Calculations on Co2GaGe (Fm-3m) (in the unit cell of Co2AlGe) with PBEsol+DMFT yield an electronic heat capacity coefficient γ of 25.488 mJ/(mol K²).
Calculations on natisite-type Li2VSiO5 with harmonic phonons (r2SCAN+U, with PBEsol+U's Born charges) yield a ratio of the lowest phonon gap's upper edge to its lower (1 if there is no gap) by r2SCAN+U of 1.28, a zero-point energy by r2SCAN+U of 83.8 meV per atom, a vibrational entropy at 298 K by r2SCAN+U of 138.6 J/(mol K) and a harmonic heat capacity at 298 K by r2SCAN+U of 153.0 J/(mol K).
With DFT-r2SCAN, we obtain for MoCr4Pt (F-43m) an energy above hull of 313 meV/atom, a cohesive energy of 4.06 eV/atom, a states at Fermi level of 1.00 per eV per atom, an unenhanced Sommerfeld coefficient of 14.22 mJ/(mol K²), a density of 10.84 g/cm³ and a formation energy with spin-orbit coupling of 0.151 eV/atom.
Calculations on ordered Hf0.5Zr0.5O2 (I-4m2) with r2SCAN, harmonic, at constant volume yield a harmonic heat capacity at 298 K by r2SCAN of 57.0 J/(mol K).
Calculations on LaIr3P2 (C2/m) with DFT-r2SCAN yield an energy above hull of 38 meV/atom, a cohesive energy of 6.28 eV/atom, a states at Fermi level of 0.22 per eV per atom, an unenhanced Sommerfeld coefficient of 3.06 mJ/(mol K²), a density of 13.07 g/cm³ and a formation energy with spin-orbit coupling of -0.911 eV/atom.
Calculations on Mg2PdAu5 (Pbam) with DFT-r2SCAN yield an energy above hull of 14 meV/atom, a cohesive energy of 3.54 eV/atom, a states at Fermi level of 0.33 per eV per atom, an unenhanced Sommerfeld coefficient of 6.24 mJ/(mol K²), a density of 14.07 g/cm³ and a formation energy with spin-orbit coupling of -0.469 eV/atom.
Calculations on IrCo (R-3m) with PBEsol+DMFT yield an electronic heat capacity coefficient γ of 17.292 mJ/(mol K²).
Calculations on delafossite AgInO2 (R-3m) with DFT-r2SCAN yield a mean linear thermal expansion coefficient at 300 K of 5.536 10⁻⁶/K, a mean Grüneisen parameter at 300 K of 0.878, a heat capacity at constant pressure at 300 K of 82.64 J/(mol K) and an entropy at 298.15 K of 106.28 J/(mol K).
With DFT-r2SCAN, we obtain for ZrTi2Pd4As4 (Pm) an energy above hull of 2 meV/atom, a cohesive energy of 4.71 eV/atom, a states at Fermi level of 0.16 per eV per atom, an unenhanced Sommerfeld coefficient of 4.1 mJ/(mol K²) and a density of 8.02 g/cm³.
With PBEsol+DMFT, we obtain for Ta5VCo10 (Immm) (+1.5% biaxial strain in the (001) plane) an electronic heat capacity coefficient γ of 68.80 mJ/(mol K²).
Calculations on Ti3VS3Se5 (P3m1) with PBEsol+DMFT yield an electronic heat capacity coefficient γ of 17.14 mJ/(mol K²).
With DFT-r2SCAN, we obtain for Ca5LaIn6 (Cmmm) an energy above hull of 6 meV/atom, a cohesive energy of 2.99 eV/atom, a states at Fermi level of 0.47 per eV per atom, an unenhanced Sommerfeld coefficient of 13.3 mJ/(mol K²) and a density of 4.94 g/cm³.
With PBEsol+DMFT, we obtain for the (001) surface plane of CoPt (I41/amd) (9.4 Å thick film) an electronic heat capacity coefficient γ of 36.86 mJ/(mol K²).
Calculations on Ti2Pd3 (Cmcm) with r2SCAN, harmonic yield a ratio of the lowest phonon gap's upper edge to its lower (1 if there is no gap) by r2SCAN of 1, a zero-point energy by r2SCAN of 28.7 meV per atom and a vibrational entropy at 298 K by r2SCAN of 177.0 J/(mol K).
Calculations on BaAuIn2 (Cmcm) with DFT-r2SCAN yield an energy above hull of 28 meV/atom, a cohesive energy of 3.20 eV/atom, a states at Fermi level of 0.46 per eV per atom, an unenhanced Sommerfeld coefficient of 4.36 mJ/(mol K²), a density of 8.15 g/cm³ and a formation energy with spin-orbit coupling of -0.644 eV/atom.
Calculations on SrPtAuBi2 (P21/m) with r2SCAN+rVV10 yield an energy above hull of 47 meV/atom, a cohesive energy of 3.96 eV/atom, a states at Fermi level of 0.32 per eV per atom, an unenhanced Sommerfeld coefficient of 3.80 mJ/(mol K²), a density of 11.37 g/cm³ and a formation energy with spin-orbit coupling of -0.509 eV/atom.